Computed values

DFT (r2SCAN) gives lithium nickel silicide (LiNi2Si) (Fm-3m) an incompressibility of 166 GPa.

hybrid DFT (HSE06) gives sodium hafnium fluoride (Na3HfF7) (Cm) a computed E_g^dir of 8.65 eV, a computed E_g^SOC of 8.52 eV and a computed E_g^dir (with SOC) of 8.65 eV.

r2SCAN+rVV10 gives monoclinic GeP (C2/m) an effective hole mass for density of states calculations of 0.91 m_e, a N_v at room temperature of 2.2e+19 per cm³ and an energy separation between the two highest valence bands of 0.40 eV.

DD-RSH-CAM predicts that interstitial H in Y5ScN6 (C2/m) has a donor level (+/0) above E_v of 1.07 eV and a donor ionization energy (+/0) of 0.00 eV.

DFT (r2SCAN) gives Pd5Ge (C2/m) an incompressibility of 171 GPa.

r2SCAN with HSE06 band edges predicts that a substitutional vanadium impurity at the Cu site in copper beryllium gallium selenide (CuBeGaSe3) (Cm) (in the growth that favours it most) (remark: further charges may be stable) has a ΔH_f (E_F = E_VBM + E_g/2) of 1.73 eV.

r2SCAN shifted to the HSE06 gap predicts that NaNb6O15F (Amm2) has a refractive index along the a axis at 589 nm of 2.49, a refractive index n along [010] at λ = 589 nm of 2.28 and a refractive index n_c at 589 nm of 2.29.

r2SCAN + spin-orbit coupling predicts that free holes in beta-molybdenum disilicide (remark: The undoped crystal's own electrons and holes change the coefficient by 10 μV/K or more up to 10¹⁹ per cm³ at 300 K, up to 10²⁰ at 600 K and up to 10²⁰ at 900 K, and the second set's often at heavier doping and lower temperature too. Those values hang on the gap, and on giving electrons and holes the same relaxation time. HSE06 gives these bands a gap of 0.54 eV) has a Seebeck coefficient at 900 K and a carrier concentration of 1e+18 cm⁻³ of 33 uV/K, a Seebeck coefficient at 900 K and a carrier concentration of 1e+19 cm⁻³ of 52 uV/K, a Seebeck coefficient at 900 K and a carrier concentration of 1e+20 cm⁻³ of 165 uV/K and a Seebeck coefficient at 900 K and a carrier concentration of 1e+21 cm⁻³ of 115 uV/K.

DFT (r2SCAN) predicts that Hf4CuGa (P4/mcc) has an imaginary dielectric function ε_2 (interband only) at 0.5 eV of 98, an imaginary dielectric function ε_2 (interband only) at 0.75 eV of 59, an imaginary dielectric function ε_2 (interband only) at 1 eV of 34, an imaginary dielectric function ε_2 (interband only) at 1.25 eV of 24, an imaginary dielectric function ε_2 (interband only) at 1.5 eV of 20 and an imaginary dielectric function ε_2 (interband only) at 2 eV of 15.

DFT (r2SCAN) gives Ca2ThTe2S2 (Cmmm) an E_form of -1.97 eV per atom.

DFT-PBEsol gives the Mn-Fe-Sn compound MnFeSn (Pnma) (-3.6% biaxial strain in the (001) plane, other dimensions held) a density of states within about 0.4 eV of the Fermi energy of 0.805 states/eV per atom, a spin polarization ratio near the Fermi energy of -30.75 %, a maximum atom-resolved spin moment of 2.542 Bohr magnetons and an average of the two in-plane principal stresses (tension taken as positive) of -14.04 GPa.

hybrid DFT (HSE06) predicts that a substitutional Tm impurity at the Sr site in strontium aluminum arsenide (Sr3Al2As4) (C2/c) (site 4e at 0 0.1 0.25) (remark: 4f levels left out) has a donor level (+/0) above E_v of 1.74 eV and a donor ionization energy (+/0) of 0.04 eV.

DFT (r2SCAN) gives barium palladium platinum germanide (Ba2PdPt3Ge4) (P-4m2) an average Bader charge of Ba of 1.29 e, an average Bader charge of Pd of -0.46 e, an average Bader charge of Pt of -1.03 e and an average Bader charge of Ge of 0.24 e.

DFT (r2SCAN) predicts that Pd15InSn4 (P4/mmm) has an unscreened Drude plasma frequency ħω_p of 2.94 eV, a minimum principal-axis bare plasma energy ħω_p,min of 2.46 eV, a −ε_1/ε_2 at 633 nm of 0.35, a solar absorptance of an opaque sample of 36 %, a luminous transmittance of a 10 nm thick film of 16 % and a hyperbolic bandwidth of 0.00 eV.

r2SCAN+rVV10 predicts that C5H9N2O8Y (C2221) has a number of 2p electrons per nitrogen atom in filled states of 4.1, a mean energy of the filled nitrogen 2p states measured from the valence band edge of -5.19 eV, a number of 1s electrons per hydrogen atom in filled states of 0.7, a mean energy of the filled hydrogen 1s states measured from the valence band edge of -5.90 eV, a number of 4d electrons per yttrium atom in filled states of 1.1 and a mean energy of the filled yttrium 4d states measured from the valence band edge of -3.81 eV.

DFT (r2SCAN) gives the Dy-Tl compound Dy3Tl5 (Cmcm) an incompressibility of 62 GPa.

DFT (r2SCAN) predicts that the (100) surface of PuB6 (Pm-3m) (ending in half a plane of Pu over B) has a site-projected magnetic moment of the outermost Pu atoms of 4.72 Bohr magnetons.

DFT (r2SCAN) gives the Sc-Mg-Rh compound Sc2MgRh (P4/mmm) a plasma energy of 4.18 eV, an rms electron group velocity at E_F of 4.45 ×10⁵ m/s, an interconnect figure of merit ρλ of 13.5 ×10⁻¹⁶ Ω m², a lowest plasma frequency ω_p of 3.40 eV, a maximum Drude plasma frequency of 4.51 eV and a ρ × λ (best axis) of 12.2 ×10⁻¹⁶ Ω m².

DFT (r2SCAN) predicts that PtAgAuZn (P4mm) has a number of 3d electrons per zinc atom in filled states of 10 and an occupied Zn 3d band centre relative to E_F of -7.57 eV.

r2SCAN+rVV10 predicts that bismuth arsenide (R-3m) has a magnetic moment of 0.00 Bohr magnetons per atom.

r2SCAN+rVV10 predicts that cadmium aluminum chromium telluride (Cd2Al4Cr3Te12) (C2/m) has an E_compound − E_competing phases of 19 meV atom⁻¹ and an electronic DOS g(E_F) of 0.34 per eV per atom.

DFT (r2SCAN) predicts that Sc2Mn2GeSiC (Cm) has an EFG V_zz (Ge) of 5.61 ×10²¹ V/m², an EFG asymmetry parameter η at the Ge site of 0.05, an absolute value of eQV_zz/h at the germanium nucleus of 26.6 MHz, a highest zero-field quadrupole resonance frequency of the Ge nuclei of 4.43 MHz, an EFG V_zz (Si) of 2.69 ×10²¹ V/m² and an EFG asymmetry parameter η at the Si site of 0.08.

DFT (r2SCAN) gives CsMn(CN)3 (Fm-3m) (at 600 K) a median group speed of heat-conducting phonon modes of 3.8 km s⁻¹.

r2SCAN + spin-orbit coupling gives n-type carriers in lithium niobate-type magnesium metatitanate a Seebeck coefficient at 900 K and a carrier concentration of 1e+18 cm⁻³ of -881 uV/K, a Seebeck coefficient at 900 K and a carrier concentration of 1e+19 cm⁻³ of -682 uV/K, a Seebeck coefficient at 900 K and a carrier concentration of 1e+20 cm⁻³ of -484 uV/K and a Seebeck coefficient at 900 K and a carrier concentration of 1e+21 cm⁻³ of -286 uV/K.

r2SCAN+rVV10 predicts that an Y2Ti2O7(100)/orthorhombic BiVO4(010) junction has an ideal work of separation (W_sep) of 1.01 J/m^2, a shortest distance across the interface of 2.12 Å and an interface dipole potential of -0.45 eV.

DFT (r2SCAN) predicts that a substitutional P impurity at the B site in lanthanum ruthenium indium boride (LaRu2In2B) (P4/mmm) (1 in 4) has a substitution energy of -0.83 eV.

DFT (r2SCAN) gives the Nb-Pt compound NbPt (Pmma) a root-mean-square displacement of Nb along one axis at 0 K of 0.034 Å and a root-mean-square displacement of Pt along one axis at 0 K of 0.028 Å.

DFT (r2SCAN) predicts that copper tin oxide (Cu3Sn4O12) (Im-3) has a spectral reflectance R(λ) at 450 nm of 18 %, a spectral reflectance R(λ) at 550 nm of 21 %, a spectral reflectance R(λ) at 633 nm of 27 % and a spectral reflectance R(λ) at 650 nm of 27 %.

hybrid DFT (HSE06) gives TlHSeO3 (P-1) a computed E_g^dir of 4.53 eV, a computed E_g^SOC of 4.02 eV and a computed E_g^dir (with SOC) of 4.36 eV.

DFT (r2SCAN) predicts that the In-Ga-Bi compound In5Ga5Bi (P-6m2) has a volume of 24.1 Å³/atom.

DFT (r2SCAN) predicts that ruthenium iridium silicide (RuIr2Si2) (P-3m1) has an E_form of -0.59 eV per atom.

r2SCAN+U gives Li5Mn3Fe2O10 (P-1) an electron effective mass m_n* (density of states) of 8.4 m_e, a N_C (300 K) of 6.1e+20 per cm³, a ΔE to next CB (same spin) of 0.15 eV, an effective mass of a hole (m*_h) of 14 m_e, an effective hole mass for density of states calculations of 15 m_e and a N_v at room temperature of 1.5e+21 per cm³.